ScSbS2 [C2/c] was studied in PET-OMAD-S (machine-learned potential), where its Debye temperature ΘD from the average sound velocity equals 221.2 K.
LiSb3O4Br2 [Amm2] (using the LiSb3O4Cl2 cell parameters) was studied in r2SCAN meta-GGA, where its Debye temperature ΘD from the average sound velocity equals 317.5 K.
Within DFT (PBEsol), TaVMn [Imma] is found to have a Debye temperature ΘD from the average sound velocity of 387.5 K.
Within DFT (PBEsol), WNb2CN2 [Amm2] is found to have a Debye temperature ΘD from the average sound velocity of 698.2 K.
Ga4InAlCu2La2 [Pmm2] (using the La2Au2AlInGa4 cell parameters) was studied in r2SCAN meta-GGA, where its Debye temperature ΘD from the average sound velocity equals 299.7 K.
AuBiS2 [R-3m] was studied in DFT (PBEsol), where its Debye temperature ΘD from the average sound velocity equals 125.9 K.
B5PAs2Sb2 [Imm2] was studied in PET-OMAD-S (machine-learned potential), where its Debye temperature ΘD from the average sound velocity equals 546.4 K.
barium titanium selenide [P3m1] was studied in DFT (PBEsol), where its Debye temperature ΘD from the average sound velocity equals 218.6 K.
In4PAsSb2 [Amm2] was studied in PET-MAD-S 1.6 (machine-learned potential), where its Debye temperature ΘD from the average sound velocity equals 216.5 K.
Within DFT-LDA, Zn4MgO5 [I-4] is found to have a Debye temperature ΘD from the average sound velocity of 381.4 K.
Hf2PbSrO6 [Imm2] was studied in DFT (PBEsol), where its Debye temperature ΘD from the average sound velocity equals 416.2 K and its hole eff. mass (directional harmonic avg.) equals 1.775 m_0.
Within DFT (PBEsol), CdBeGeO4 [I-4] is found to have a Debye temperature ΘD from the average sound velocity of 433.9 K.
Within r2SCAN meta-GGA, GaAlCuY [Cmc2_1] is found to have a Debye temperature ΘD from the average sound velocity of 390.6 K.
Within DFT (PBEsol), Cs2Ga2Br3Cl3 [P1] is found to have a Debye temperature ΘD from the average sound velocity of 91.16 K.
Within DFT (PBEsol), InAg2Pt [I-4m2] (remark: doubtful: it relaxed to a cell whose proportions differ from the given one's by over 8%) is found to have a Debye temperature ΘD from the average sound velocity of 209.8 K.
Within DFT (PBEsol), CaBa3Se4 [P4/mmm] is found to have a Debye temperature ΘD from the average sound velocity of 230.1 K.
RbLaSe2 [R-3m] was studied in r2SCAN meta-GGA, where its Debye temperature ΘD from the average sound velocity equals 213.4 K.
Within MACE-MPA-0+D3(BJ) (machine-learned potential), Bi2SrS4 [Cmcm] is found to have a Debye temperature ΘD from the average sound velocity of 226.1 K.